Computed values

compound, symmetry, method, result
CaZn2O3, I-4m2, DFT (PBEsol), cell volume V (Z = 2) 160.7 Å³
Ca3WO6, P21/c, r2SCAN meta-GGA, cell volume V 256.4 Å³; number of atoms in the cell 20
Cu2GeTe3 (copper germanium telluride), Immm, PET-MAD-S 1.6 (machine-learned potential), cell volume V 264.8 Å³; number of formula units Z 2; volume per atom 22.07 Å³
Ba3CoO5, I4/mcm, r²SCAN+U, cell volume V 618.1 Å³; number of formula units Z 4
Y3FeIr5, R-3, DFT (PBE), cell volume V (hexagonal axes) 987.7 Å³; number of formula units Z 6
rutile stannic oxide, P42/mnm, HSE06 hybrid DFT, cell volume V (Z = 2) 72.33 Å³
NdAlSi2, P-3m1, MACE-MPA-0 (machine-learned potential), cell volume V 165.8 Å³; number of formula units Z 2; volume per atom 20.72 Å³
K2MgSnSe4, I-4, DFT (PBEsol), cell volume V 496.0 Å³; number of formula units Z 2; volume per atom 31.00 Å³
Ge5SnS4Se2, P-3m1, DFT (PBEsol), cell volume V (12 atoms) 246.8 Å³; volume per atom 20.57 Å³
Sr4Ir4AlSnSi2, I4mm, r2SCAN meta-GGA, cell volume V (Z = 2) 573.9 Å³
LaSb3Te6, R3m, optB86b-vdW, cell volume V (hexagonal axes) 1017 Å³; number of atoms in the cell 30
Ga3BP4, R3m, DFT (PBEsol), "cell volume V (hexagonal axes, 24 atoms) 430.0 Å³"
Zn2CuAs, Fm-3m, PET-OMat-S (machine-learned potential), cell volume V 252.2 Å³; number of atoms in the cell 16; volume per atom 15.76 Å³
Hf2PtNiSi2, R3m, mBEEF, "cell volume V (hexagonal axes, Z = 3) 303.2 Å³"
CsO4Br, I41/amd, PBEsol+D3(BJ), cell volume V 459.4 Å³; number of atoms in the cell 24
ordered Hf0.25Zr0.75C, C2/m, DFT (PBE), cell volume V (16 atoms) 206.9 Å³
Sn2CO2, I-4m2, MACE-MPA-0+D3(BJ) (machine-learned potential), cell volume V (Z = 2) 148.4 Å³
LaNi12B6, R-3m, HSE06 hybrid DFT, "cell volume V (hexagonal axes, 57 atoms) 574.0 Å³"
KSn2, Imma, r2SCAN meta-GGA, cell volume V 393.6 Å³; number of atoms in the cell 12; volume per atom 32.80 Å³
Al2InGa3As6, Cm, MACE-MPA-0+D3(BJ) (machine-learned potential), cell volume V (Z = 2) 569.5 Å³
BaPtIn2, Cmcm, r2SCAN meta-GGA, cell volume V 433.3 Å³; number of atoms in the cell 16
BeZnSi2Sb2P2, C2, DFT (PBEsol), cell volume V (Z = 2) 340.6 Å³
CuMn2O6, P-31m, r2SCAN meta-GGA, cell volume V (9 atoms) 83.34 Å³
Cs2B12Cl12 (cesium dodecachloro-closo-dodecaborate), Fm-3, r²SCAN+rVV10, cell volume V 2504 Å³; number of atoms in the cell 104
Pb2HfNbO6, P4/mmm, CHGNet 0.3.0 (machine-learned potential), cell volume V (10 atoms) 141.2 Å³
ordered CdTe0.75Se0.25, Pmm2, r²SCAN+rVV10, cell volume V 263.7 Å³; number of atoms in the cell 8; volume per atom 32.96 Å³
AcGaF6, R-3m, HSE06 hybrid DFT, "cell volume V (hexagonal axes, Z = 3) 309.1 Å³"
Cs2CdTiTe4, I-42m, r2SCAN meta-GGA, cell volume V (Z = 2) 628.5 Å³; volume per atom 39.28 Å³
Sr8Pd2P, C2/m, r²SCAN+rVV10, cell volume V (Z = 2) 910.4 Å³
ZrPd2Si3, I4/mmm, MACE-MPA-0 (machine-learned potential), cell volume V (24 atoms) 393.9 Å³
Sr2ScLaIr, P4/mmm, revTPSS, cell volume V 186.9 Å³; number of formula units Z 1; volume per atom 37.38 Å³
CaO2, I4/mmm, r2SCAN meta-GGA, cell volume V (Z = 2) 71.94 Å³; volume per atom 11.99 Å³